Simulation summary

With AM05, we obtain for half-Heusler TiPtSn [F-43m] a volume of the unit cell (Z = 4) of 232.4 Å³.
Calculations on tetragonal Nb5Cu4Ge4 [I4/m] with r2SCAN yield a volume of the unit cell of 390.0 Å³ and a number of atoms in the cell of 26.
Calculations on orthorhombic HfTa2NbO8 [Imm2] with r2SCAN yield a volume of the unit cell (Z = 2) of 287.4 Å³.
With SevenNet-l3i5 (machine-learned potential), we obtain for orthorhombic BeCd3Se2Te2 [Pmm2] a volume of the unit cell (Z = 1) of 235.8 Å³ and a volume per atom of 29.48 Å³.